DFT results

According to rVV10, Th$_7$Rh$_3$ in P6$_3$mc has a formation energy of -0.57 eV per atom. Measurements on it find a formation enthalpy of -757.3 kJ/mol, or -0.7849 eV/atom (hexagonal, 298 K).
At the HSE06 hybrid DFT level, C$_{18}$H$_{18}$N$_8$Pd in P$\bar{1}$ shows a calculated least direct gap of 3.27 eV and a calculated band gap with spin-orbit coupling of 3.26 eV.
At the r2SCAN meta-GGA level, LaY5Rh6 in Immm shows a formation energy of -0.82 eV per atom.
According to r2SCAN+rVV10, C12H13NO8 in P-1 has an energy above hull of 145 meV/atom, a cohesive energy of 5.00 eV/atom and a density of 1.61 g/cm³.